First-principles data

* SrPaMo2O8 (I-4): hybrid DFT (HSE06) maximum absolute local magnetic moment on Mo (atomic-sphere integration) 0.96 μB, maximum absolute local magnetic moment on Pa (atomic-sphere integration) 0.15 μB
* Pb2Pt (#140), As incorporated on the Pb sublattice, sublattice concentration 1/16: r2SCAN+rVV10 energy of substitution 0.43 eV
* MoSTe/MoSeTe bilayer: r2SCAN+rVV10 with HSE06 band edges (remark: this method failed a lab check: barrier for holes) VBO (bottom layer − the top layer) -0.240 eV
* Mg2O4Si (#164): GW (G₀W₀@r2SCAN) theoretical min. direct gap 8.35 eV, VBM quasiparticle weight Z 0.81, quasiparticle weight at the conduction band minimum 0.87 [measured: Mg2O4Si (forsterite, Pnma): band gap = 8.7 eV (300 K, normal-incidence specular reflectance)]
* AcBiHLi (#156): hybrid DFT (HSE06) theoretical min. direct gap 1.75 eV, theoretical Eg^SOC 1.21 eV, theoretical minimum direct band gap with spin-orbit coupling 1.42 eV
* Ca2Ga7Ni (#115): DFT (r2SCAN) L* 82, redness (a*) -2, yellowness (b*) 1, metric chroma C*ab 2
* BaSb2S4 (P21/c): r2SCAN+rVV10 bulk/shear modulus ratio 1.90, longitudinal acoustic velocity 3.53 km/s, transverse sound velocity 1.96 km/s, Debye velocity 2.19 km/s, Debye temperature TD 218 K, lower limit of lattice thermal conductivity 0.47 W/mK
* In2SbP (I-42d), electrons: r2SCAN + SOC (remark: The undoped crystal's own electrons and holes change the coefficient by 10 μV/K or more up to 10¹⁸ per cm³ at 900 K, and the second set's often at heavier doping and lower temperature too. Those values hang on the gap, and on giving electrons and holes the same relaxation time. r2SCAN usually makes a gap too narrow. HSE06 gives these bands a gap of 0.69 eV) thermopower S with 1e+18 carriers/cm³ at 600 K -196 μV K⁻¹, thermopower S with 1e+19 carriers/cm³ at 600 K -77 μV K⁻¹
* ordered Hf0.75Ti0.25Se2 (#10), free-standing 2D crystal, 2-layer slab: rVV10 energy of cleavage 0.41 J/m²
* HfNiSn half-Heusler, B incorporated on the Sn sublattice: hybrid DFT (HSE06) ε(-/0) − Ev 0.03 eV, Ec − ε(-/0) 0.43 eV
* orthorhombic GeSe, neutral Ge vacancy, Ge-rich growth conditions: r2SCAN+rVV10 formation enthalpy 1.35 eV
* Ba2NbO6W (#225), neutral Nb vacancy, Nb-rich growth conditions: r2SCAN+U change in total magnetization 1 μB
* Nb3Pt2Ta2Ti (#5): DFT-PBEsol average volume per atom 16.6 Å³ per atom
* TlCaBr3 (Cmcm): r2SCAN+rVV10 density 5.06 g/cc, decomposition energy ΔEd (compound minus competing phases) -22 meV per atom, energy of cohesion 3.58 eV/atom
* Ga5SnP2As2Sb2 (P1), close pair: MACE-MPA-0 (machine-learned potential) E_int of the pair (< 0 for attraction) -0.037 eV
* C5Nb5Zr (#12): DFT-PBEsol average volume per atom 12.2 Å³ per atom